{"formula": "Pb2Te2O7", "sg": "No. 8", "xc": "DFT (r2SCAN)", "hull distance [meV per atom]": 76, "cohesive energy [eV atom⁻¹]": 3.87, "crystallographic density Dx [g cm⁻³]": 6.87, "E_form (SOC) [eV atom⁻¹]": -1.062}
{"formula": "BeCsF3", "sg": "No. 62", "xc": "DFT (r2SCAN)", "hull distance [meV per atom]": 0.0, "cohesive energy [eV atom⁻¹]": 4.81, "crystallographic density Dx [g cm⁻³]": 3.62}